formula, space group, case, theory, result
Nb2Mo3, I4/mmm, -, r2SCAN, unscreened plasma energy of free electrons 7.21 eV; least unscreened plasma energy over polarisations 6.71 eV; lowest plasmon 11.11 eV; plasmonic quality −ε1/ε2 at 633 nm 0.11; sunlight absorbed by an opaque piece 33 %; daylight through a 10 nm film 15 %
orthorhombic PdMg₂Ca, Cmcm, -, r2SCAN, permittivity at 633 nm (ε1) -13; permittivity at 633 nm (ε2) 6.8
NiAlS2, I212121, at 600 K, r2SCAN, median free path (heat carriers) 24 nm; median speed (heat carriers) 2.9 km/s; median lifetime (heat carriers) 8.3 ps
Mn13Fe2, P-1, -, r2SCAN, bulk modulus 84 GPa